Calculated properties

| Formula | Case | Method | Total density-of-states effective mass at room temperature [m_e] | Effective DOS N<sub>eff</sub> (T = 300 K) [×10¹⁹ per cm³] | S (model, 1e18 cm⁻³, 300 K) [μV K⁻¹] | Modelled peak thermoelectric power factor at room temperature [μW/(cm K²)] | High-frequency relative permittivity | Static dielectric constant |
|---|---|---|---|---|---|---|---|---|
| ZB gallium monoarsenide | holes | PBEsol on HSE06 bands + spin-orbit coupling | 0.61 | 1.2 | 380 | 25 | 11.3 | 13.3 |